First-principles data

Crystal	Symmetry	Functional	Spin magnetization [T]	measured
Ni5Rh2Cu2	C2/m	r2SCAN + spin-orbit coupling	0.63	-
Cu2Sb-type FeMnAs	-	r2SCAN + spin-orbit coupling	0.74	-
GaIrNiNb	No. 119	r2SCAN + spin-orbit coupling	0.20	-
MnNi4	I4/m	r2SCAN + spin-orbit coupling	1.36	Ni0.8Mn0.2 (alloy): saturation moment per atom = 0.43 μB (96 K, at elevated temperature, not extrapolated to 0 K, magnetization)
Mn6V5Ta	No. 65	r2SCAN + spin-orbit coupling	0.15	-
Fe2Pd6Ge	Fmmm	r2SCAN + spin-orbit coupling	0.70	-
Zn3Fe13	No. 38	r2SCAN + spin-orbit coupling	2.06	-
Ni19Y5	No. 166	r2SCAN + spin-orbit coupling	0.19	-
Ni9CrTi2	No. 123	r2SCAN + spin-orbit coupling	0.21	-
Co8MoZr3	No. 160	r2SCAN + spin-orbit coupling	0.82	-
Ni5Co4Fe4	No. 87	r2SCAN + spin-orbit coupling	1.83	-
Mn2Cr3V3	No. 47	r2SCAN + spin-orbit coupling	0.08	-